Computed values

Formula	Symmetry	Method	Result
Cs4NpTe8Y3	R-3m	r2SCAN+rVV10	cohesive energy Ec 4.18 eV per atom; theoretical density 5.41 g/cm³; formation enthalpy with spin-orbit coupling -1.592 eV per atom
SrO2	I4/mmm	AFQMC	cohesive energy Ec 4.498 eV per atom